ErSi (Pnma)
functional: r2SCAN
permittivity at 633 nm (ε1): 7.5
permittivity at 633 nm (ε2): 13

half-Heusler PdGdSb
functional: PBEsol
net moment: 2.3 μB/atom

huntite (CaMg3C4O12), neutral Mg vacancy, Mg-rich
functional: r2SCAN
defect formation energy: 9.8 eV

SnTi3O8 (Cmmm), neutral O vacancy
functional: r2SCAN
change of the net moment by a vacancy: 0.00 μB

Zn6Au12Ge (R-3)
functional: r2SCAN
computed band gap: 0.0 eV

AlCrLa2O6 (P4/mmm), on the lattice of Ac2CrAlO6
functional: PBEsol
elastic constant C44: 103.4 GPa
largest spin moment on one atom: 2.374 μB
Poisson's ratio (Hill average): 0.231
longitudinal speed of sound in a polycrystal: 6.882 km/s
transverse speed of sound in a polycrystal: 4.072 km/s
elastic Debye temperature: 592.6 K

BiTeS (P1)
functional: LDA
remark: doubtful: it includes the strain energy of another functional's geometry
energy of mixing from BiS2 and BiTe2 in the P-1 structure: 23.44 meV/atom

PtBa3O4 (I4/mmm), -0.5% biaxial strain in the (001) plane
functional: r2SCAN
volume: 18 Å³/atom